SrAlF5 (strontium aluminum fluoride) [No. 14], Be at the Al position, site 4e at 0.3 0.21 0.66
functional: HSE06 hybrid DFT
trap level E_t − E_v (1+/0): 1.32 eV
trap depth E_c − E_t (1+/0): 8.49 eV
trap level E_t − E_v (0/1-): 1.43 eV
trap depth E_c − E_t (0/1-): 8.39 eV

SrBi6O4(PO4)4 [No. 2], Bi on the Sr site
functional: r2SCAN with HSE06 band edges
trap level E_t − E_v (1+/0): 3.79 eV
trap depth E_c − E_t (1+/0): 1.15 eV

pyrochlore Sc2Si2O7 [Fd-3m], Mg on Sc's site
functional: r2SCAN with HSE06 band edges
remark: further charges may be stable
trap level E_t − E_v (0/1-): 0.96 eV
trap depth E_c − E_t (0/1-): 4.71 eV

wurtzite aluminum nitride [No. 186], N-site vacancy neighboring B at the Al position
functional: PBE0
remark: B_Al–v_N can rearrange into a lower defect
trap level E_t − E_v (3+/2+): 1.73 eV
trap level E_t − E_v (2+/1+): 1.79 eV
trap level E_t − E_v (1+/0): 5.02 eV
trap level E_t − E_v (0/1-): 5.12 eV

W3Te2Se4 [No. 187], Te on the W site, site 1a at 0 0 0
functional: DD-RSH-CAM
remark: further charges may be stable
trap level E_t − E_v (2+/1+): 0.23 eV
trap depth E_c − E_t (2+/1+): 0.89 eV
trap level E_t − E_v (1+/0): 0.52 eV
trap depth E_c − E_t (1+/0): 0.61 eV
trap level E_t − E_v (0/1-): 0.89 eV
trap depth E_c − E_t (0/1-): 0.24 eV

MgSeO3 (magnesium selenite) [No. 62], Fe at the Mg position
functional: HSE06 hybrid DFT
trap level E_t − E_v (1+/0): 1.46 eV
trap depth E_c − E_t (1+/0): 4.16 eV
trap level E_t − E_v (0/4-): 4.52 eV
trap depth E_c − E_t (0/4-): 1.09 eV

KZn4P3 [No. 166], Zn on the K site
functional: HSE06 hybrid DFT
trap level E_t − E_v (1+/1-): 0.80 eV
trap depth E_c − E_t (1+/1-): 0.39 eV

BaZrN2 [P4/nmm], Zr vacancy
functional: HSE06 hybrid DFT
remark: further charges may be stable
trap level E_t − E_v (3-/4-): 1.74 eV
trap depth E_c − E_t (3-/4-): 0.32 eV

beta-Li3TaO4 [C2/c], C on O's site, site 8f at 0.17 0.38 0.86
functional: r2SCAN with HSE06 band edges
trap level E_t − E_v (1-/2-): 3.44 eV
trap depth E_c − E_t (1-/2-): 2.77 eV

CuMg2GaS4 [No. 121], N at the S position
functional: r2SCAN with HSE06 band edges
remark: further charges may be stable
trap level E_t − E_v (0/1-): 1.04 eV
trap depth E_c − E_t (0/1-): 1.92 eV

a-Si2N2O, B at the Si position, mean over sites
functional: HSE06 hybrid DFT
remark: this method failed its lab check in oxides; a learned potential made the glass; the carrier often lies away from the defect
trap level E_t − E_v (0/1-): 1.19 eV
trap depth E_c − E_t (0/1-): 3.49 eV

4H-tin disulfide, Sn on the S site, site 2a at 0 0 0.12
functional: r2SCAN+rVV10 with HSE06 band edges
remark: further charges may be stable
trap level E_t − E_v (4+/2+): 1.47 eV
trap depth E_c − E_t (4+/2+): 0.68 eV

MgCdO2 [No. 8], F at the O position, site 2a at 0.31 0 0.46
functional: r2SCAN with HSE06 band edges
trap level E_t − E_v (1+/0): 2.36 eV
trap depth E_c − E_t (1+/0): 0.06 eV

alpha-alumina, Zn at the Al position neighboring N at the O position
functional: r2SCAN meta-GGA
trap level E_t − E_v (2+/0): 0.58 eV
trap level E_t − E_v (0/1-): 1.38 eV
trap level E_t − E_v (1-/2-): 3.09 eV

Föppl-structure lithium peroxide, N at the O position
functional: r2SCAN with HSE06 band edges
trap level E_t − E_v (1+/0): 1.09 eV
trap depth E_c − E_t (1+/0): 3.34 eV
trap level E_t − E_v (0/1-): 3.13 eV
trap depth E_c − E_t (0/1-): 1.31 eV

AlPS4 [P-42c], interstitial S
functional: r2SCAN+rVV10 with HSE06 band edges
trap level E_t − E_v (1+/0): 0.43 eV
trap depth E_c − E_t (1+/0): 3.30 eV
trap level E_t − E_v (0/2-): 2.85 eV
trap depth E_c − E_t (0/2-): 0.88 eV

AgPS [Pnma], P vacancy
functional: r2SCAN with HSE06 band edges
trap level E_t − E_v (1+/0): 0.48 eV
trap depth E_c − E_t (1+/0): 0.40 eV
trap level E_t − E_v (0/1-): 0.72 eV
trap depth E_c − E_t (0/1-): 0.17 eV

CaAs2O6 [No. 162], Cl at the O position
functional: HSE06 hybrid DFT
trap level E_t − E_v (1+/0): 4.62 eV
trap depth E_c − E_t (1+/0): 1.09 eV
trap level E_t − E_v (0/1-): 4.63 eV
trap depth E_c − E_t (0/1-): 1.08 eV

rock-salt BaS [Fm-3m], P on S's site
functional: HSE06 hybrid DFT
trap level E_t − E_v (3+/0): 0.93 eV
trap depth E_c − E_t (3+/0): 2.19 eV
trap level E_t − E_v (0/1-): 1.67 eV
trap depth E_c − E_t (0/1-): 1.44 eV

dolomite-type MgSn(BO3)2, Si at the B position
functional: r2SCAN with HSE06 band edges
trap level E_t − E_v (1+/0): 4.46 eV
trap depth E_c − E_t (1+/0): 1.38 eV
trap level E_t − E_v (0/1-): 5.65 eV
trap depth E_c − E_t (0/1-): 0.19 eV

hexagonal Ga2S3 [P61], Ga vacancy, site 6a at 0.01 0.33 0
functional: r2SCAN with HSE06 band edges
remark: further charges may be stable
trap level E_t − E_v (2+/1+): 0.59 eV
trap depth E_c − E_t (2+/1+): 2.33 eV
trap level E_t − E_v (1+/1-): 0.72 eV
trap depth E_c − E_t (1+/1-): 2.20 eV
trap level E_t − E_v (1-/2-): 1.78 eV
trap depth E_c − E_t (1-/2-): 1.15 eV

a-La2Hf2O7, N at the O position, mean over sites
functional: r2SCAN meta-GGA
remark: the same calculation in HSE06 failed its lab check; a learned potential made the glass
trap level E_t − E_v (1+/0): 1.33 eV
trap level E_t − E_v (0/1-): 1.44 eV
trap level E_t − E_v (1+/1-): 1.38 eV

AgScP2Se6 [P-31c], Sb on Se's site
functional: HSE06 hybrid DFT
trap level E_t − E_v (0/1-): 1.11 eV
trap depth E_c − E_t (0/1-): 1.28 eV

R-Nb2O5 [C2/m], C on O's site, site 2a at 0 0 0
functional: HSE06 hybrid DFT
trap level E_t − E_v (4+/3+): 2.80 eV
trap depth E_c − E_t (4+/3+): 1.02 eV

a-ZrSiO4, Ge at the Si position, mean over sites
functional: HSE06 hybrid DFT
remark: this method failed its lab check; a learned potential made the glass
trap level E_t − E_v (0/1-): 5.09 eV
trap depth E_c − E_t (0/1-): 0.48 eV
trap level E_t − E_v (1-/2-): 3.39 eV
trap depth E_c − E_t (1-/2-): 2.18 eV
trap level E_t − E_v (0/2-): 4.24 eV
trap depth E_c − E_t (0/2-): 1.33 eV

PrOBr (praseodymium oxybromide) [No. 129], N at the O position
functional: HSE06 hybrid DFT
remark: 4f levels left out
trap level E_t − E_v (2+/0): 1.46 eV
trap depth E_c − E_t (2+/0): 4.07 eV
trap level E_t − E_v (0/1-): 1.65 eV
trap depth E_c − E_t (0/1-): 3.88 eV

SrCaSi [No. 62], Ca self-interstitial
functional: DD-RSH-CAM
trap level E_t − E_v (2+/1+): 0.78 eV
trap depth E_c − E_t (2+/1+): 0.03 eV
trap level E_t − E_v (1+/0): 0.81 eV
trap depth E_c − E_t (1+/0): 0.00 eV

spinel zinc indate [No. 227], Zn self-interstitial
functional: r2SCAN with HSE06 band edges
remark: further charges may be stable
trap level E_t − E_v (2+/1+): 2.84 eV
trap depth E_c − E_t (2+/1+): 0.11 eV
trap level E_t − E_v (1+/0): 2.92 eV
trap depth E_c − E_t (1+/0): 0.03 eV

K6Si2O7 [No. 14], Si-site vacancy
functional: r2SCAN with HSE06 band edges
trap level E_t − E_v (2+/1+): 0.04 eV
trap depth E_c − E_t (2+/1+): 5.21 eV
trap level E_t − E_v (1+/0): 1.44 eV
trap depth E_c − E_t (1+/0): 3.81 eV
trap level E_t − E_v (0/1-): 3.01 eV
trap depth E_c − E_t (0/1-): 2.25 eV

SrSi7N10 [No. 7], C at the N position, site 2a at 0.63 0.13 0.3
functional: r2SCAN with HSE06 band edges
trap level E_t − E_v (3+/2+): 0.77 eV
trap depth E_c − E_t (3+/2+): 4.55 eV
trap level E_t − E_v (2+/1+): 0.96 eV
trap depth E_c − E_t (2+/1+): 4.36 eV
trap level E_t − E_v (1+/0): 0.99 eV
trap depth E_c − E_t (1+/0): 4.33 eV

K2NiF4-type Sr2HfO4, Hf self-interstitial
functional: HSE06 hybrid DFT
remark: The perfect crystal gains by a distortion that a defect or a carrier set off in another calculation, so it is probably unstable at 0 K, and these numbers are for the undistorted form
trap level E_t − E_v (4+/2+): 3.92 eV
trap depth E_c − E_t (4+/2+): 1.35 eV

BaZn3V2O8(OH)2 [No. 166], N at the O position, site 6c at 0 0 0.21
functional: DD-RSH-CAM
remark: By its imaginary polar vibration the perfect crystal would distort at 0 K, and these numbers are for the undistorted form
trap level E_t − E_v (1+/0): 1.70 eV
trap depth E_c − E_t (1+/0): 4.97 eV
trap level E_t − E_v (0/1-): 2.78 eV
trap depth E_c − E_t (0/1-): 3.88 eV